Simulation summary

* lead tetraborate (PbB$_{4}$O$_{7}$) [Pmn2$_{1}$]: r²SCAN0 cell volume V (Z = 2) 202.3 Å³, volume per atom 8.430 Å³
* La$_{5}$Si [Cmmm]: PET-OMat-S (machine-learned potential) unit cell volume 378.5 Å³, number of formula units Z 2
* calcite-type scandium borate: CHGNet 0.3.0 (machine-learned potential) volume of the unit cell (hexagonal axes, 30 atoms) 308.9 Å³
* antifluorite dirubidium oxide [Fm$\bar{3}$m]: BEEF-vdW unit-cell volume 337.1 Å³, number of formula units Z 4
* SrCaMnO$_{4}$ [I4mm]: r2SCAN meta-GGA unit cell volume (14 atoms) 169.7 Å³, volume per atom 12.12 Å³
* CaSc3SiAs [P4/nmm]: r2SCAN meta-GGA cell volume V 265.3 Å³, number of atoms in the cell 12, volume per atom 22.11 Å³
* Ag$_{3}$I$_{2}$Br [P$\bar{3}$m1]: r²SCAN+rVV10 volume of the unit cell 158.7 Å³, number of atoms in the cell 6
* ScMgPtAg [F$\bar{4}$3m]: r2SCAN meta-GGA unit-cell volume (Z = 4) 281.3 Å³, volume per atom 17.58 Å³
* Lu$_{2}$Ni$_{2}$Al [Immm]: r2SCAN meta-GGA unit-cell volume (10 atoms) 174.8 Å³
* ZnBe2Te3 [Cc]: r2SCAN meta-GGA unit cell volume 587.8 Å³, number of formula units Z 4
* Ba3IrO6 [P63/mmc]: r2SCAN meta-GGA volume of the unit cell 360.2 Å³, number of atoms in the cell 20
* Li4UO5 [I4/m]: r²SCAN+rVV10 unit cell volume (20 atoms) 196.0 Å³